formula	space group	method	result
DyNiZn	P6̄2m	r²SCAN	mean Bader basin volume (Dy) 16.6 Å³; mean Bader basin volume (Ni) 18.3 Å³; mean Bader basin volume (Zn) 17.1 Å³
BaSrAgGe3	Fmmm	r²SCAN	unscreened plasma energy of free electrons 1.48 eV; least unscreened plasma energy over polarisations 1.18 eV; lowest plasmon 11.66 eV; sunlight absorbed by an opaque piece 57 %; daylight through a 10 nm film 29 %; width of hyperbolic range 0.00 eV
gallium antimonate	P2₁/c	r²SCAN	mean phonon frequency (Ga) 225 cm-1; mean phonon frequency (Sb) 248 cm-1; mean phonon frequency (O) 491 cm-1
C₁₉H₁₄N₄OS	P1̄	r2SCAN+rVV10 shifted to the HSE06 gap	onset of direct absorption at 1 per μm 2.93 eV; calculated onset above band gap 0.04 eV; onset of direct absorption at 10 per μm 3.02 eV; direct absorption at 589 nm 0.00 per μm; efficiency of an ideal solar cell 0.5 μm thick by direct absorption 5.5 %